Meep, on r2SCAN+rVV10 run on cubic In5Se8 in F-43m finished: wire-grid polarisation extinction ratio for 193 nm light = 23.6 dB, WGP transmittance at 193 nm = 29 %
Meep, on r2SCAN with the gap of HSE06 run on Y3InRh4O12 in Pmc21 finished: wire-grid polarisation extinction ratio for 193 nm light = 40.1 dB, WGP transmittance at 193 nm = 27 %
Meep, on r2SCAN with the gap of HSE06 run on Pt4SeS3 in P-4m2 finished: wire-grid polarisation extinction ratio for 193 nm light = 36.6 dB, WGP transmittance at 193 nm = 26 %
Meep, on r2SCAN with the gap of HSE06 run on BaGeTeO6 in P312 finished: wire-grid polarisation extinction ratio for 193 nm light = 11.9 dB, WGP transmittance at 193 nm = 51 %